| Formula | Space group | Functional | Energy width ΔE of the hyperbolic window [eV] | Average interband ε₂ between 800 and 2500 nm |
|---|---|---|---|---|
| Sc5AgAu4 | P4/mmm | r2SCAN | 0.00 | 18 |
| La2CoAu | Amm2 | r2SCAN | 0.00 | 34 |